Computed values

1. monoclinic LaSbS2Br2 (space group P21/c), lanthanum-site vacancy (V_La), 4e site, x = 0.38, y = 0.62, z = 0.26, in the growth limit that most favours the defect: r2SCAN+rVV10 with HSE06 band edges (remark: further charges may be stable) formation energy with the Fermi level at midgap 1.96 eV
2. Ag10Si3S11 (space group P-1), Cr on Ag's site, site 2i at 0.01 0.27 0.31, in the growth that favours it most: r2SCAN with HSE06 band edges formation energy with the Fermi level at midgap 1.54 eV
3. orthorhombic Li2GeO3 (space group Cmc21), nitrogen at the oxygen position (N_O), under growth conditions most conducive to the defect, on the 4a site at (0, 0.37, 0.86): r2SCAN with HSE06 band edges (remark: further charges may be stable) formation energy with the Fermi level at midgap 2.25 eV
4. aktashite (Cu6Hg3As4S12), antisite copper on the mercury sublattice (Cu_Hg), in the growth regime where the defect forms most readily: r2SCAN with HSE06 band edges formation energy with the Fermi level at midgap -0.26 eV
5. orthorhombic Cd4TeSe3 (space group Pmm2), hydrogen interstitial defect (H_i), in the growth regime where the defect forms most readily: r2SCAN+rVV10 with HSE06 band edges (remark: further charges may be stable) formation energy with the Fermi level at midgap 1.58 eV
6. monoclinic BiRuSe (space group P21/c), hydrogen interstitial defect (H_i), in the growth regime where the defect forms most readily: r2SCAN with HSE06 band edges formation energy with the Fermi level at midgap 1.20 eV
7. 3R-MoSeS (space group R3m), N on S's site, in the growth that favours it most: r2SCAN+rVV10 with HSE06 band edges formation energy with the Fermi level at midgap 1.15 eV
8. tetragonal Sm2Ti2O5S2 (space group I4/mmm), vanadium at the titanium position, in the growth regime where the defect forms most readily: r2SCAN with HSE06 band edges formation energy with the Fermi level at midgap 0.51 eV
9. 15R-ZnS, zinc interstitial (Zn_i), in the growth regime where the defect forms most readily: r2SCAN with HSE06 band edges formation energy with the Fermi level at midgap 2.21 eV
10. monoclinic Rb2GeS3 (space group C2/m), phosphorus at the sulfur position (P_S), Wyckoff site 4g, x = 0, y = 0.26, z = 0, growth conditions minimizing the defect's E_form: r2SCAN+rVV10 with HSE06 band edges formation energy with the Fermi level at midgap 1.23 eV
11. tetragonal Cd2TeSe (space group P-4m2), hydrogen interstitial defect (H_i), in the growth regime where the defect forms most readily: r2SCAN+rVV10 with HSE06 band edges formation energy with the Fermi level at midgap 1.44 eV
12. alpha-GeTe (space group R3m), La on Ge's site, in the growth that favours it most: r2SCAN+rVV10 with HSE06 band edges (remark: further charges may be stable) formation energy with the Fermi level at midgap 1.67 eV